Simulation summary

crystal  space group  functional  lowest IR-active phonon frequency [cm^-1]
NiTeO4  P2/c  derived from displacements and Berry phases for the dielectric response (r2SCAN+U)  183